| compound | symmetry | functional | unit-cell volume (16 atoms) [Å³] |
|---|---|---|---|
| Na₂CdPb | F-43m | r²SCAN | 400.3 |